Computed values

BiCO3 (R-3m) by r2SCAN+rVV10 → EFG Vzz (O) 9.57 ×10²¹ V/m², O-site field-gradient asymmetry parameter 0.19, absolute value of the nuclear quadrupole coupling constant of oxygen 5.93 MHz, highest nuclear quadrupole resonance frequency of oxygen 1.77 MHz
B2 ScAl (Pm-3m) by DFT-r2SCAN → resistivity temperature coefficient α at 300 K 0.38 % per K, electrical resistivity at 77 K 1.9 μΩ-cm, resistivity of a 8 nm nanowire along the most favorable of the three axes at 300 K 38 μΩ-cm, current-weighted carrier mean free path ℓ (300 K) 14 nm, transport relaxation time τtr (Drude model, 300 K) 25 fs, electronic thermal conductivity LσT at 300 K (Wiedemann–Franz) 50 W/m-K
AlZnAgSc (F-43m), (001) biaxial strain, ε = +1% by r2SCAN+rVV10 → mean carrier speed at the Fermi energy 8.410 10⁵ m/s
SnF4 (I4/mmm), vacancy on the F sublattice (V(F)), Wyckoff 4e, x = 0, y = 0, z = 0.25 by r2SCAN+rVV10 with HSE06 band edges → ZPL for capture of a valence-band hole (initial charge state 0) 4.39 eV, structural relaxation energy after a defect of charge 0 captures a hole 1.44 eV, mean energy of the phonons coupled to hole capture by a centre of charge 0 64 meV, Huang–Rhys factor S (lower bound, hole capture, q = 0) 22.6, classical hole capture barrier (q = 0) 1.51 eV, PL band maximum ħω_max for radiative capture of a VBM hole in charge state 0 2.95 eV
AgCNS (R3m), +1.5% uniaxial strain along [1-100] by DFT-r2SCAN → wavenumber of the lowest-lying optical phonon at the Brillouin zone centre (negative if imaginary) 50.91 cm^-1, average electronic part of the relative permittivity 3.353, isotropically averaged refractive index n(λ → ∞) 1.831
Rh3Y2La2 (I2_13) by DFT-r2SCAN → ε2 at 3 eV excluding the intraband (Drude) term 18, ε2 at 5 eV excluding the intraband (Drude) term 6.7
SnWO4 (P2/c) by r2SCAN shifted to the HSE06 gap → energy at which direct absorption first reaches 1 per micrometre 3.16 eV, computed absorption threshold measured from the band-gap energy 0.07 eV, energy at which direct absorption first reaches 10 per micrometre 3.76 eV, optical absorption coefficient for vertical transitions at a wavelength of 589 nm 0.00 per μm, maximum theoretical PV efficiency for a 0.5-micrometer-thick absorber (direct absorption only) 2.9 %
tetragonal Cu2HgGeS4(110)/orthorhombic Ca2Ge(011) junction by r2SCAN+rVV10 with HSE06 band edges → band offset VBM(Cu2HgGeS4) − VBM(Ca2Ge) -0.789 eV, band offset CBM(Cu2HgGeS4) − CBM(Ca2Ge) -0.401 eV